According to r2SCAN+rVV10, the 121Sb Mössbauer spectrum of Rb2PbSb2 (C2/m) has an average isomer shift relative to InSb of -0.94 mm/s.
According to r2SCAN+SOC, CB electrons in antifluorite Rb$_{2}$Se (Fm-3m, cubic) has a maximum power factor per unit relaxation time (PF/τ) at 300 K of 2.4 ×10¹⁰ W/(m K² s), a maximum power factor per unit relaxation time (PF/τ) at 600 K of 6.6 ×10¹⁰ W/(m K² s) and a maximum power factor per unit relaxation time (PF/τ) at 900 K of 12 ×10¹⁰ W/(m K² s).